Q: What does N12 give for Ti2WC2Si in P63mc?
A: The unit cell volume (12 atoms) is 137.2 Å³.

Q: What does GFN1-xTB (tight binding) give for CSi7 in R3?
A: The unit cell volume (hexagonal axes, Z = 3) is 416.2 Å³ and the volume per atom is 17.34 Å³.

Task: estimate the HSE06 result for Rb2PdH2 in I4/mmm.
Answer: unit-cell volume 242.9 Å³, number of formula units Z 2 and volume per atom 24.29 Å³

Task: estimate the PBEsol result for NaMg11Hf11TiB48 in P6/mmm.
Answer: volume of the unit cell (Z = 1) 699.1 Å³